When Zn<sub>2</sub>Si<sub>2</sub>SbAs<sub>3</sub> (C2, #5) is calculated with r2SCAN meta-GGA, the density ρ is 4.84 g/cm³, the energy relative to competing phases is 32 meV atom⁻¹ and the cohesive energy E<sub>c</sub> is 3.12 eV atom⁻¹.
When NaHg2GaTe4 (I-42m) is calculated with mBJ, the hole eff. mass (directional harmonic avg.) is 0.293 m₀.